- Pd₁₂PtBi₃ (P4/mmm, no. 123): DFT (r2SCAN) convex hull distance ΔE_hull 14 meV per atom, E_coh per atom 4.04 eV/atom, electronic density of states at the Fermi level N(EF) 0.36 per eV per atom, unenhanced Sommerfeld coefficient γ 13.4 mJ/(mol K²), density ρ 13.08 g/cm3, formation energy per atom including spin-orbit coupling -0.142 eV/atom
- VNiRhPt (I4̄m2, no. 119): DFT (r2SCAN) convex hull distance ΔE_hull 5 meV per atom, E_coh per atom 5.54 eV/atom, electronic density of states at the Fermi level N(EF) 0.82 per eV per atom, unenhanced Sommerfeld coefficient γ 7.68 mJ/(mol K²), density ρ 12.92 g/cm3, formation energy per atom including spin-orbit coupling -0.429 eV/atom